Simulation summary

crystal & symmetry & theory & remark & undoped Seebeck coefficient with scattering by density of states (300 K) [μV/K] & undoped Seebeck coefficient with scattering by density of states (600 K) [μV/K] & undoped Seebeck coefficient with scattering by density of states (900 K) [μV/K] \\
\hline
Ga₃AlSb₄ & P-43m & r²SCAN with spin–orbit coupling & The undoped crystal's own electrons and holes change the coefficient by 10 μV/K or more up to 10¹⁸ per cm³ at 600 K and up to 10¹⁹ at 900 K, and the second set's often at heavier doping and lower temperature too. Those values, of which some even have their sign reversed, hang on the gap, and on giving electrons and holes the same relaxation time. r2SCAN usually makes a gap too narrow. HSE06 gives these bands a gap of 0.83 eV & -450 & -255 & -177 \\